First-principles data

DFT-r2SCAN gives the In 3d core level of ordered InAs0.5P0.5 (space group I-42d, no. 122) (reference: indium, in space group 139) a binding energy relative to the valence band maximum of 443.88 eV, a XPS chemical shift of -0.02 eV, an initial-state component of the XPS chemical shift of -0.59 eV and a final-state contribution to the core-level shift of 0.57 eV.

DFT-r2SCAN predicts that the O 1s core level of indium monoxide (InO) (space group I4/mmm, no. 139) (reference: IrO2, in space group 136) has a binding energy relative to the valence band maximum of 528.86 eV, a XPS chemical shift of -1.14 eV, an initial-state component of the XPS chemical shift of -2.14 eV and a final-state contribution to the core-level shift of 1.00 eV.

DFT-HSE06 gives the S 2p3/2 core level of Ba2CaS3 (space group Immm) a binding energy relative to the valence band maximum of 159.01 eV.

DFT-HSE06 gives the O 1s core level of Mo3Zn2O8 (space group P6_3mc, no. 186) a binding energy relative to the valence band maximum of 528.24 eV.

DFT-HSE06 predicts that the Y 3d5/2 core level of YLa3O6 (space group Ia-3, no. 206) has a binding energy relative to the valence band maximum of 153.41 eV.

DFT-HSE06 predicts that the Zn 2p3/2 core level of AlInZnO4 (space group Cmcm, no. 63) has a binding energy relative to the valence band maximum of 1016.78 eV.

r2SCAN+U gives the Bi 4f7/2 core level of Ba2BiCoO6 (space group I4/mmm) a binding energy relative to the valence band maximum of 156.87 eV.

DFT-HSE06 predicts that the O 1s core level of TiBa3O5 (space group I4/mcm, no. 140) has a binding energy relative to the valence band maximum of 527.05 eV.

DFT-HSE06 gives the O 1s core level of tetragonal perovskite strontium stannate a binding energy relative to the valence band maximum of 526.41 eV.

DFT-r2SCAN gives the Al 2p core level of Al2Ge2O7 (space group C2/c, no. 15) (reference: aluminium, in space group 225) a binding energy relative to the valence band maximum of 72.14 eV, a XPS chemical shift of -0.56 eV, an initial-state component of the XPS chemical shift of -3.15 eV and a final-state contribution to the core-level shift of 2.59 eV.

DFT-r2SCAN gives the Ga 2p core level of ordered In0.5Ga0.5N (space group Pmc2_1, no. 26) (reference: gallium, in space group 64) a binding energy relative to the valence band maximum of 1115.62 eV, a XPS chemical shift of -0.78 eV, an initial-state component of the XPS chemical shift of -2.12 eV and a final-state contribution to the core-level shift of 1.35 eV.

DFT-r2SCAN predicts that the S 2p core level of A-site-ordered spinel Cr4InCuS8 (reference: 2H-TaS2, in space group 194) has a binding energy relative to the valence band maximum of 161.17 eV, a XPS chemical shift of 0.36 eV, an initial-state component of the XPS chemical shift of 0.03 eV and a final-state contribution to the core-level shift of 0.33 eV.

DFT-HSE06 gives the Ge 3d5/2 core level of chalcopyrite zinc germanium arsenide a binding energy relative to the valence band maximum of 29.38 eV.

DFT-HSE06 gives the Cu 2p3/2 core level of CuMoO4-III (space group P-1) a binding energy relative to the valence band maximum of 928.85 eV.

DFT-r2SCAN predicts that the Al 2p core level of beta-aluminum titanate (reference: aluminium, in space group 225) has a binding energy relative to the valence band maximum of 71.85 eV, a XPS chemical shift of -0.85 eV, an initial-state component of the XPS chemical shift of -3.08 eV and a final-state contribution to the core-level shift of 2.23 eV.

DFT-HSE06 gives the Ag 3d5/2 core level of AgInTe2 (space group I-42d) a binding energy relative to the valence band maximum of 365.62 eV.